DFT (r2SCAN) gives Hf3GeSi5 [F222, orthorhombic] a volume of the unit cell of 1170 Å³ and a number of atoms in the cell of 72.